DFT results

Within r²SCAN, Be1 F4 Hg1 (I41/amd) is found to have a density of 6.29 g/cm³, an energy above competing phases of 18 meV/atom and a cohesive energy of 3.84 eV/atom.
Within r²SCAN, Ag2 As1 Pd2 Sb1 (P4mm) is found to have a density of 9.541 g/cm³, a mean distance to the nearest neighbour of 2.671 Å, a lattice constant a of 3.940 Å, a lattice constant c of 7.009 Å and a mean distance from the Ag site to its 12 nearest neighbours of 2.897 Å.
Within r2SCAN+rVV10, amorphous La0.7Al0.23Hf0.07OxNy (N/(N+O) = 0.17) (remark: a learned potential made the glass) is found to have a density of 5.948 g/cm³, a Young's modulus of 86.895 GPa, a mean coordination of the cations of 5.839, a mean bond length of 2.351 Å and a formation energy of -3.204 eV/atom.
Hg2 Li2 Te3 (R-3m) was studied in optB86b-vdW, where its density equals 6.39 g/cm³, its energy above competing phases equals 39 meV/atom and its states at Fermi level equals 0.00 per eV per atom.
Within r²SCAN, Zr3TiC4 (C2/m) is found to have a density of 6.20 g/cm³, an energy above competing phases of 55 meV/atom, a cohesive energy of 7.47 eV/atom and a states at Fermi level of 0.13 per eV per atom.
Sb3 Zn1 Zr5 (P63/mcm) was studied in r²SCAN, where its density equals 7.80 g/cm³, its energy above competing phases equals -65 meV/atom, its cohesive energy equals 4.99 eV/atom and its states at Fermi level equals 0.42 per eV per atom.
Ga7AsN8 (Cm) was studied in r2SCAN+rVV10, where its density equals 5.92 g/cm³, its energy above competing phases equals 64 meV/atom and its cohesive energy equals 4.48 eV/atom.
Within r²SCAN, Hf1 Pd2 (P6222) is found to have a density of 12.94 g/cm³, an energy above competing phases of 54 meV/atom, a cohesive energy of 5.63 eV/atom and a states at Fermi level of 0.62 per eV per atom.